Calculated properties

1. Ba3Pt4Zn4 (space group I-43m): r²SCAN cell volume V 503.6 Å³, number of formula units Z 2, volume per atom 22.89 Å³
2. VCo7 (space group P-6m2): SevenNet-l3i5 (machine-learned potential) volume of the unit cell (Z = 1) 86.53 Å³
3. Sr2Pt4AuSi3 (space group P-4m2): r²SCAN unit cell volume (10 atoms) 191.8 Å³
4. Ga5AsSb4 (space group I-4): MACE-MPA-0 (machine-learned potential) volume of the unit cell 570.7 Å³, number of formula units Z 2
5. C7H9BO3 (space group P2_1/c): r2SCAN+rVV10 unit-cell volume (80 atoms) 674.4 Å³
6. CdZnAsI (space group R3m): PBEsol+D3(BJ) unit cell volume (hexagonal axes, 12 atoms) 344.8 Å³
7. Sn4Se5S (space group C2/m): MACE-MPA-0 (machine-learned potential) volume of the unit cell 567.7 Å³, number of atoms in the cell 20
8. VPdAl2 (space group P4/mmm): PET-MAD-S 1.6 (machine-learned potential) conventional cell volume (4 atoms) 56.79 Å³, volume per atom 14.20 Å³
9. AgInGeO4 (space group I-4): PBEsol unit cell volume (14 atoms) 226.9 Å³
10. Mg3In3Ge2 (space group Pm): RPBE conventional cell volume (8 atoms) 192.9 Å³, volume per atom 24.11 Å³
11. AuCuCl6 (space group R-3): HISS unit-cell volume (hexagonal axes) 542.1 Å³, number of formula units Z 3, volume per atom 22.59 Å³
12. CoNb2O6 (space group P4_2/mnm): r2SCAN+U cell volume 206.5 Å³, number of atoms in the cell 18, volume per atom 11.47 Å³
13. rhombohedral Sb2Te3 (space group R-3m): PBE unit-cell volume (hexagonal axes, Z = 3) 516.5 Å³
14. NiPS3 (space group C2/m): PBE+D3(BJ) (remark: not the ground state) conventional cell volume 353.8 Å³, number of atoms in the cell 20
15. CuCdGaSe3 (space group Cm): PBEsol volume of the conventional unit cell 282.4 Å³, number of formula units Z 2, volume per atom 23.54 Å³
16. 3R-MoSSe: rev-vdW-DF2 cell volume V (hexagonal axes, Z = 3) 174.7 Å³, volume per atom 19.41 Å³
17. Ir4Pd2In5Ga (space group I4/mmm): HSE06 volume of the conventional unit cell 394.4 Å³, number of formula units Z 2, volume per atom 16.43 Å³
18. Sr2FeIr (space group R3m): r2SCAN+rVV10 volume of the conventional unit cell (hexagonal axes, Z = 3) 374.8 Å³, volume per atom 31.23 Å³
19. SnGeSc4Te8 (space group R3m): PET-MAD-S 1.6 (machine-learned potential) volume of the unit cell (hexagonal axes) 1396 Å³, number of formula units Z 3
20. CaPd2Au4 (space group I4/mmm): r2SCAN-L volume of the unit cell (Z = 2) 265.9 Å³
21. TiO2 (space group Fd-3m): GFN1-xTB (tight binding) unit cell volume 508.5 Å³, number of formula units Z 8, volume per atom 21.19 Å³
22. BaFBr (space group Pnma): HSE06 volume of the unit cell (Z = 4) 385.8 Å³
23. LaScAg2F8 (space group I4/mmm): MS1 cell volume 350.8 Å³, number of formula units Z 2, volume per atom 14.62 Å³
24. Nb2WMo (space group P4/mmm): PBEsol unit cell volume 65.55 Å³, number of atoms in the cell 4
25. wurtzite CdS (space group P6_3mc): PBE volume of the conventional unit cell (Z = 2) 103.6 Å³
26. NiIr3Co4 (space group C222): r²SCAN unit-cell volume 196.7 Å³, number of formula units Z 2, volume per atom 12.29 Å³
27. Ga2AlInAs3Sb (space group Cm): HSE06 cell volume 411.0 Å³, number of atoms in the cell 16, volume per atom 25.69 Å³
28. Nd2O2Te (space group I4/mmm): SevenNet-l3i5 (machine-learned potential) cell volume 215.6 Å³, number of atoms in the cell 10
29. Al3C2 (space group P-3m1): r²SCAN unit-cell volume 894.0 Å³, number of formula units Z 15, volume per atom 11.92 Å³
30. ZnPd2Ag (space group Fm-3m): PBEsol volume of the conventional unit cell (Z = 4) 235.3 Å³
31. K2Li4Mn3S6 (space group Cmm2): r²SCAN cell volume V (30 atoms) 619.8 Å³, volume per atom 20.66 Å³
32. ZrGeS3Te (space group P3m1): rVV10 conventional cell volume (Z = 1) 142.5 Å³